According to GGA-PBEsol, NbTiMo4 (Cmmm) has a unit-cell volume (12 atoms) of 187.7 Å³.

At the GGA-PBEsol level, Cs2SeF4Cl2 (I4/m) shows a unit-cell volume of 511.7 Å³ and a number of formula units Z of 2.

At the r2SCAN+rVV10 level, LiUBr6 (C2) shows a unit-cell volume of 496.0 Å³ and a number of atoms in the cell of 16.

At the r²SCAN level, NbMoF8 (Cmmm) shows a unit-cell volume (20 atoms) of 253.4 Å³.

At the r²SCAN level, Y2NiBC2 (P4/nmm) shows a unit-cell volume (Z = 2) of 163.0 Å³ and a volume per atom of 13.58 Å³.

According to r²SCAN, Sc2Cu6Al5 (Pm-3) has a unit-cell volume of 557.3 Å³ and a number of atoms in the cell of 39.

At the rVV10 level, GeBr4 (I-42m) shows a unit-cell volume (Z = 2) of 331.9 Å³ and a volume per atom of 33.19 Å³.

At the r²SCAN level, LiTeOF5 (P1) shows a unit-cell volume of 103.4 Å³, a number of formula units Z of 1 and a volume per atom of 12.93 Å³.

According to rev-vdW-DF2, RbRuP (P4/nmm) has a unit-cell volume (Z = 2) of 174.4 Å³.

At the r2SCAN+rVV10 level, Ni2ZnPb4 (C2/m) shows a unit-cell volume (14 atoms) of 300.8 Å³.

According to r²SCAN, MgHf3Ir2NiIn2 (Amm2) has a unit-cell volume of 322.5 Å³, a number of formula units Z of 2 and a volume per atom of 17.92 Å³.

At the PET-MAD-S 1.6 (machine-learned potential) level, TaSiGe2 (R-3m) (remark: doubtful: it relaxed to a cell whose proportions differ from the given one's by over 8%) shows a unit-cell volume (hexagonal axes) of 198.8 Å³ and a number of atoms in the cell of 12.

According to PET-OMAD-S (machine-learned potential), spinel CdAl2S4 (Fd-3m) has a unit-cell volume (Z = 8) of 1076 Å³ and a volume per atom of 19.22 Å³.

According to SevenNet-0 (machine-learned potential), wurtzite ZnTe (P63mc) has a unit-cell volume of 118.4 Å³ and a number of atoms in the cell of 4.

According to GGA-PBEsol, S (P3221) (remark: doubtful) has a unit-cell volume (3 atoms) of 72.42 Å³.

According to DFT-LDA, Ba3FeN3 (P63/m) has a unit-cell volume of 291.2 Å³ and a number of atoms in the cell of 14.